ZrPdAl$_5$ [P4/mmm, #123]
functional: r2SCAN
elastic constant (C11): 219 GPa
elastic constant (C12): 39.7 GPa
elastic constant (C13): 79.6 GPa
elastic constant (C33): 206 GPa
elastic constant (C44): 61.8 GPa
elastic constant (C66): 54.1 GPa

TiVWAl [F-43m]
functional: r2SCAN
elastic constant (C11): 242 GPa
elastic constant (C12): 131 GPa
elastic constant (C44): 107 GPa

GdNiGe$_3$ [Cmmm, #65]
functional: r2SCAN
elastic constant (C44): 61.3 GPa
elastic constant (C55): 61.4 GPa
elastic constant (C66): 76.1 GPa

Zn(BF4)2 [C2/m]
functional: r2SCAN+rVV10
elastic constant (C44): 13.8 GPa
elastic constant (C55): 19.3 GPa
elastic constant (C66): 6.3 GPa
elastic constant (C15): -10.4 GPa
elastic constant (C25): -4.4 GPa
elastic constant (C35): -4.3 GPa

GaIrO$_4$ [P2$_1$/c, #14]
functional: r2SCAN
elastic constant (C11): 337 GPa
elastic constant (C12): 181 GPa
elastic constant (C13): 164 GPa
elastic constant (C22): 288 GPa
elastic constant (C23): 197 GPa
elastic constant (C33): 454 GPa

YZr11 [P6/mmm]
functional: r2SCAN
elastic constant (C11): 124 GPa
elastic constant (C12): 76.3 GPa
elastic constant (C13): 47.6 GPa
elastic constant (C33): 155 GPa
elastic constant (C44): 37.1 GPa

Ba2Sc2P2O [I4/mmm]
functional: r2SCAN+rVV10
elastic constant (C11): 137 GPa
elastic constant (C12): 31.7 GPa
elastic constant (C13): 11.1 GPa
elastic constant (C33): 29.9 GPa
elastic constant (C44): 10.7 GPa
elastic constant (C66): 53.8 GPa

CaZnSiO$_4$ [Cmcm, #63]
functional: r2SCAN
elastic constant (C11): 221 GPa
elastic constant (C12): 47.3 GPa
elastic constant (C13): 72.9 GPa
elastic constant (C22): 246 GPa
elastic constant (C23): 92.8 GPa
elastic constant (C33): 296 GPa

WAlP [I4mm, #107]
functional: r2SCAN
elastic constant (C11): 422 GPa
elastic constant (C12): 103 GPa
elastic constant (C13): 100 GPa
elastic constant (C33): 266 GPa
elastic constant (C44): 168 GPa
elastic constant (C66): 190 GPa

Ca$_3$Ni$_6$PtC$_2$ [R-3m, #166]
functional: r2SCAN
elastic constant (C11): 206 GPa
elastic constant (C12): 106 GPa
elastic constant (C13): 66.9 GPa
elastic constant (C33): 257 GPa
elastic constant (C44): 49.2 GPa
elastic constant (C14): 6.2 GPa

KAgCO3 [Pcca]
functional: r2SCAN
elastic constant (C44): 7.5 GPa
elastic constant (C55): 15.3 GPa
elastic constant (C66): 16.8 GPa

Ni$_5$AuSe$_8$ [F-43m, #216]
functional: r2SCAN
elastic constant (C11): 112 GPa
elastic constant (C12): 71.5 GPa
elastic constant (C44): 29.6 GPa

SrCo$_3$O$_6$ [C2/m, #12]
functional: r2SCAN+U
elastic constant (C11): 301 GPa
elastic constant (C12): 86.8 GPa
elastic constant (C13): 48.5 GPa
elastic constant (C22): 297 GPa
elastic constant (C23): 51.8 GPa
elastic constant (C33): 182 GPa

ZrTiRh6 [P63/mmc]
functional: r2SCAN
elastic constant (C11): 406 GPa
elastic constant (C12): 161 GPa
elastic constant (C13): 143 GPa
elastic constant (C33): 437 GPa
elastic constant (C44): 86.5 GPa

LaAg$_5$Te$_4$ [Immm, #71]
functional: r2SCAN+rVV10
remark: elastically unstable
elastic constant (C11): 89.4 GPa
elastic constant (C12): 55.9 GPa
elastic constant (C13): 25.2 GPa
elastic constant (C22): 84.0 GPa
elastic constant (C23): 34.3 GPa
elastic constant (C33): 50.9 GPa

Ni$_6$InSi [P4/mmm, #123]
functional: r2SCAN
elastic constant (C11): 270 GPa
elastic constant (C12): 161 GPa
elastic constant (C13): 167 GPa
elastic constant (C33): 259 GPa
elastic constant (C44): 115 GPa
elastic constant (C66): 120 GPa

Y$_2$C$_2$S [C2/c, #15]
functional: r2SCAN
elastic constant (C44): 51.0 GPa
elastic constant (C55): 62.9 GPa
elastic constant (C66): 75.3 GPa
elastic constant (C15): 3.7 GPa
elastic constant (C25): -14.7 GPa
elastic constant (C35): 20.1 GPa

ZnInON [Pca2$_1$, #29]
functional: r2SCAN
elastic constant (C44): 42.1 GPa
elastic constant (C55): 46.4 GPa
elastic constant (C66): 47.5 GPa

Na$_2$Sn(C$_2$O$_4$)$_2$ [C2/c, #15]
functional: r2SCAN
elastic constant (C46): -6.4 GPa

BaCo4As12 [Im-3]
functional: r2SCAN
elastic constant (C11): 240 GPa
elastic constant (C12): 46.8 GPa
elastic constant (C44): 71.5 GPa

PtS [P4$_2$/m, #84]
functional: r2SCAN
elastic constant (C11): 235 GPa
elastic constant (C12): 120 GPa
elastic constant (C13): 114 GPa
elastic constant (C33): 266 GPa
elastic constant (C44): 47.9 GPa
elastic constant (C66): 63.9 GPa

C16H18N2O [P-1]
functional: r2SCAN+rVV10
elastic constant (C24): -0.2 GPa
elastic constant (C25): 1.0 GPa
elastic constant (C26): -0.6 GPa
elastic constant (C34): 0.8 GPa
elastic constant (C35): 1.5 GPa
elastic constant (C36): -0.6 GPa

C$_3$H$_4$BN$_2$Cl$_3$ [P-1, #2]
functional: r2SCAN+rVV10
elastic constant (C24): 1.2 GPa
elastic constant (C25): 0.8 GPa
elastic constant (C26): -4.6 GPa
elastic constant (C34): -0.9 GPa
elastic constant (C35): -1.1 GPa
elastic constant (C36): 1.7 GPa

La$_2$TaRh$_3$As$_4$ [P-4m2, #115]
functional: r2SCAN
elastic constant (C11): 194 GPa
elastic constant (C12): 98.4 GPa
elastic constant (C13): 110 GPa
elastic constant (C33): 192 GPa
elastic constant (C44): 38.0 GPa
elastic constant (C66): 31.3 GPa